{"formula": "Ni₃Fe₂", "sg": "P3̄m1", "xc": "EAM (force field)", "cell volume [Å³]": 109.2, "number of formula units Z": 2}
{"formula": "BiPt₆Cr", "sg": "P4/mmm", "xc": "DFT (PBEsol)", "cell volume (8 atoms) [Å³]": 127.4}
{"formula": "Ga₂AgTa", "sg": "P4/mmm", "xc": "HSE06 hybrid DFT", "cell volume [Å³]": 64.67, "number of formula units Z": 1}
{"formula": "TiLaSbS₆", "sg": "P6₃22", "xc": "r2SCAN+rVV10", "cell volume [Å³]": 480.2, "number of atoms in the cell": 18}
{"formula": "Au₃Ta₂", "sg": "P4/nmm", "xc": "vdW-DF2", "cell volume [Å³]": 193.0, "number of formula units Z": 2}
{"formula": "In₃P₂As", "sg": "P6₃mc", "xc": "PET-MAD-S 1.6+D3(BJ) (machine-learned potential)", "cell volume [Å³]": 314.5, "number of formula units Z": 2}
{"formula": "WSSe", "sg": "Pm", "xc": "PET-MAD-S 1.6+D3(BJ) (machine-learned potential)", "cell volume [Å³]": 232.3, "number of formula units Z": 4}
{"formula": "V₂LiP₂O₈", "sg": "P2₁", "xc": "PBE+U", "cell volume [Å³]": 296.9, "number of atoms in the cell": 26}
{"formula": "SiSn", "sg": "P3̄m1", "xc": "DFT (PBE)", "cell volume [Å³]": 110.5, "number of atoms in the cell": 4, "volume per atom [Å³]": 27.62}
{"formula": "In₂HgTe₄", "sg": "C2", "xc": "DFT (PBEsol)", "cell volume [Å³]": 479.2, "number of formula units Z": 2}
{"formula": "UAu5", "sg": "F-43m", "xc": "r2SCAN meta-GGA", "cell volume (Z = 4) [Å³]": 479.3}
{"formula": "beta-Si3N4", "sg": "P63/m", "xc": "non-SCC DFTB (tight binding)", "cell volume (Z = 2) [Å³]": 146.5}
{"formula": "Sn2Bi2Te4S", "sg": "Cm", "xc": "DFT-LDA", "cell volume [Å³]": 572.7, "number of atoms in the cell": 18}
{"formula": "Cu2ClBr", "sg": "P3m1", "xc": "PET-OMat-S (machine-learned potential)", "cell volume (12 atoms) [Å³]": 257.0}
{"formula": "MoWS₂Se₂", "sg": "P3m1", "xc": "r2SCAN+D3(BJ)", "cell volume [Å³]": 114.8, "number of formula units Z": 1, "volume per atom [Å³]": 19.13}
{"formula": "CuPt₃Co", "sg": "R3m", "xc": "r2SCAN meta-GGA", "cell volume (hexagonal axes, Z = 3) [Å³]": 208.9, "volume per atom [Å³]": 13.93}
{"formula": "CrB-type zirconium monosilicide", "xc": "r2SCAN+D3(BJ)", "cell volume (8 atoms) [Å³]": 138.8}
{"formula": "CrW₄TaN₆", "sg": "P6̄m2", "xc": "DFT (PBEsol)", "cell volume (Z = 1) [Å³]": 118.5}
{"formula": "Au₂UBa₂S₅", "sg": "C2/m", "xc": "r2SCAN meta-GGA", "remark": "doubtful: the cell isn't fully relaxed", "cell volume (Z = 2) [Å³]": 506.9}
{"formula": "MgIn₂O₄ (magnesium indium oxide)", "sg": "Imma", "xc": "PET-OMAD-S+D3(BJ) (machine-learned potential)", "cell volume [Å³]": 346.0, "number of formula units Z": 4}
{"formula": "AlCu₂Ir", "sg": "F4̄3m", "xc": "vdW-DF-C09", "cell volume (Z = 4) [Å³]": 203.7}
{"formula": "CsCl-type ZrCu", "xc": "DFT (PBEsol)", "cell volume (2 atoms) [Å³]": 33.59}
{"formula": "Ba3Sr3Sn2Te8", "sg": "Pm", "xc": "PET-OMAD-S (machine-learned potential)", "cell volume [Å³]": 601.9, "number of formula units Z": 1}
{"formula": "BiNbTi₂", "sg": "P4/mmm", "xc": "r2SCAN meta-GGA", "cell volume [Å³]": 75.76, "number of formula units Z": 1}
{"formula": "AgScBa₂O₄", "sg": "P4/mmm", "xc": "MACE-MPA-0 (machine-learned potential)", "cell volume [Å³]": 147.6, "number of formula units Z": 1}
{"formula": "SnMgAg₂S₄", "sg": "Ama2", "xc": "r2SCAN meta-GGA", "cell volume [Å³]": 763.6, "number of formula units Z": 4}
{"formula": "Ag₂ZnI₄ (silver tetraiodozincate)", "sg": "I4̄", "xc": "DFT-LDA", "cell volume (Z = 2) [Å³]": 458.3}
{"formula": "Zr₂Sr₂OSe₅", "sg": "Amm2", "xc": "DFT (PBE)", "cell volume (20 atoms) [Å³]": 547.2, "volume per atom [Å³]": 27.36}
{"formula": "rutile tantalum dioxide", "sg": "P4₂/mnm", "xc": "SevenNet-0 (machine-learned potential)", "cell volume [Å³]": 71.85, "number of atoms in the cell": 6, "volume per atom [Å³]": 11.98}
{"formula": "LaVO3", "sg": "Pnma", "xc": "r2SCAN+U", "cell volume (20 atoms) [Å³]": 242.8, "volume per atom [Å³]": 12.14}
{"formula": "SnSi5Ge8", "sg": "Cm", "xc": "DFT (PBEsol)", "cell volume [Å³]": 631.3, "number of formula units Z": 2}
{"formula": "Al₂ZnSiN₄", "sg": "I4̄2m", "xc": "PBEsol+D3(BJ)", "cell volume (Z = 2) [Å³]": 163.5}